DFT results

[HSE06] ZnTe0.378Se0.622 (F-43m), random alloy: calculated band gap Eg = 2.14 eV
[r2SCAN+U shifted to the HSE06 gap] barium iron vanadium oxide Ba2FeV2O9 (#11): RI (589 nm, ⊥ bc plane) = 2.18, n (E ∥ c, λ = 589 nm) = 2.29, refractive index n along [010] at λ = 589 nm = 2.49
[r2SCAN with HSE06 band edges] Bi14O16(SeO4)5 (#5), O monovacancy (V_O), equilibrated with the material's decomposition phases, lattice site 4c (0.23, 0.22, 0.31) (remark: further charges may be stable): E_form (EF at midgap) = 1.93 eV
[r2SCAN] Cu6IO8Br (#225): atomic volume = 12.4 Å³ per atom
[r2SCAN] intermetallic Ba2MgIr2Ga (#72): C_abs/V of a small sphere in water (400–700 nm) = 15 μm²/μm³, C_abs/V of a small sphere in water (700–1350 nm) = 5.3 μm²/μm³
[PBEsol] Sc2In3Ga3N8 (P3m1): calculated band gap Eg = 0.60 eV
[PBEsol+DMFT] manganese hafnium arsenide MnHfAs2 (#164), As-site Si (Si_As) (next to 3 Hf and 3 Mn), on 1 of 16 sublattice sites: highest long-lived on-site d-electron moment in the paramagnetic (PM) phase = 3.738 Bohr magnetons, maximum instantaneous local moment of a d shell = 3.864 Bohr magnetons
[r2SCAN + SOC] intermetallic LuCuSn (#186), holes (remark: The undoped crystal's own electrons and holes change the coefficient by 10 μV/K or more up to 10²¹ per cm³ at 300 K, up to 10²¹ at 600 K and up to 10²¹ at 900 K, and the second set's often at heavier doping and lower temperature too. Those values, of which some even have their sign reversed, hang on the overlap, and on giving electrons and holes the same relaxation time. r2SCAN can close a real gap. HSE06 gives these bands no gap): S (300 K, doping 1e+18 cm⁻³) = -11 μV K⁻¹, S (300 K, doping 1e+19 cm⁻³) = -11 μV K⁻¹, S (300 K, doping 1e+20 cm⁻³) = -11 μV K⁻¹, S (300 K, doping 1e+21 cm⁻³) = -7 μV K⁻¹
[r2SCAN+U+rVV10] Fe(OH)Br (#12): asymptotic Curie temperature = -11 K
[r2SCAN shifted to the HSE06 gap] Gd2GeWO8 (#82): RI (long-wavelength limit) = 2.05, high-frequency dielectric constant ε∞ = 4.19, refractive index at 589 nm = 2.09, Δn (long-wavelength limit) = 0.068, birefringence Δn at 589 nm = 0.076, V-number = 36
[PBEsol] CuAuAgIn (F-43m): electronic density of states near the Fermi level (within about 0.2 eV) = 0.262 states/eV per atom, mean Fermi velocity ⟨vF⟩ = 13.36 10⁵ m/s
[r2SCAN+rVV10] MnGe2Te4 (#166), temp. 300 K (remark: metallic, and in good metals electrons carry most of the heat; the lattice part leaves out scattering by electrons, so may be too high): lattice thermal conductivity along the a axis within a single 100 nm grain = 3.5 W/m-K, grain-interior phonon thermal conductivity parallel to b at 100 nm grain size = 3.5 W/m-K, c-axis lattice thermal conductivity of a single 100 nm grain = 0.45 W/m-K
[r2SCAN] barium magnesium fluoride (BaMgF4) (#36), temp. 300 K: heat-carrier mean free path (median) = 14 nm, median group speed of heat-conducting phonon modes = 2.4 km/s, median lifetime of the phonons responsible for heat conduction = 5.5 ps
[r2SCAN+rVV10] potassium samarium bismuth selenide K2SmBiSe4 (#10): potassium 3p occupation number per atom = 6.0, occupied K 3p band center relative to the valence band maximum = -13.10 eV, samarium 5d occupation number per atom = 1.8, bismuth 6s occupation number per atom = 2.0, occupied Bi 6s band center relative to the valence band maximum = -9.68 eV, bismuth 6p occupation number per atom = 2.2
[r2SCAN] La6Cu5Ga (Cmmm): R(450 nm) = 54 %, R(550 nm) = 55 %, R(633 nm) = 55 %, R(650 nm) = 55 %
[r2SCAN+rVV10] MnAs2S4 (#12): average Bader charge of Mn = 1.28 e, average Bader charge of As = 0.91 e, average Bader charge of S = -0.77 e